Simulation summary

Cu2SiS3 (Cmc21) was studied in r²SCAN, where its elastic constant (C11) equals 142 GPa, its elastic constant (C12) equals 65.0 GPa, its elastic constant (C13) equals 50.4 GPa, its elastic constant (C22) equals 142 GPa, its elastic constant (C23) equals 51.8 GPa and its elastic constant (C33) equals 179 GPa.
Within r²SCAN, Ga2Sr2O5 (Pbca) is found to have an elastic constant (C11) of 117 GPa, an elastic constant (C12) of 43.8 GPa, an elastic constant (C13) of 73.2 GPa, an elastic constant (C22) of 120 GPa, an elastic constant (C23) of 58.9 GPa and an elastic constant (C33) of 146 GPa.